Computed values

When MgCd3SeTe2S (space group Pm) is calculated with PBEsol, the hole effective mass m<sub>h</sub>* harmonically averaged over directions is 0.204 m₀, the G<sub>VRH</sub> is 14.37 GPa, the E<sub>VRH</sub> is 39.03 GPa, the highest zone-center phonon frequency of the computed cell is 334.7 cm⁻¹, the alloy formation enthalpy from the Amm2 parent compounds MgCd<sub>3</sub>SeTe<sub>3</sub> and MgCd<sub>3</sub>SeS<sub>3</sub> is 27.84 meV/atom and the Poisson's ratio (Voigt–Reuss–Hill average) is 0.358. We ran PBEsol on Au1 Bi1 Cs2 (space group Cmcm) ((100) in-plane biaxial strain of +1.5%) and found that its hole effective mass m<sub>h</sub>* harmonically averaged over directions is 1.089 m₀, its strain-induced change in total energy is 1.674 meV/atom and its average in-plane stress (tensile positive) is 0.435 GPa. When Cl6 K1 Na1 Sr2 (space group R3) ((10-10) in-plane biaxial strain of -1.6%) is calculated with PBEsol (remark: doubtful), the hole effective mass m<sub>h</sub>* harmonically averaged over directions is 1.459 m₀. When In3Ga4AlP8 (space group Pm) is calculated with LDA, the hole effective mass m<sub>h</sub>* harmonically averaged over directions is 0.195 m₀. We ran TM on Au1 K3 O2 Te1 Tl2 (space group P-4m2) (remark: doubtful) and found that its hole effective mass m<sub>h</sub>* harmonically averaged over directions is 0.853 m₀. When TiGeO4 (space group I-4m2) (+2.4% biaxial strain in the (001) plane, other dimensions held) is calculated with PBEsol (remark: doubtful), the hole effective mass m<sub>h</sub>* harmonically averaged over directions is 1.799 m₀. When CS2 (space group Pbcn) is calculated with r2SCAN+D3(BJ), the hole effective mass m<sub>h</sub>* harmonically averaged over directions is 1.209 m₀. We ran PBEsol on Cl2 I1 Na1 (space group C2/c) (remark: doubtful) and found that its hole effective mass m<sub>h</sub>* harmonically averaged over directions is 1.659 m₀.